DFT results

Q: What does r²SCAN give for Sc₈ZrN₆ (space group R3̄, no. 148)?
A: The surface energy of the lowest termination of the easiest face is 1.58 J/m² and the work function of the lowest termination of the easiest face is 4.52 eV.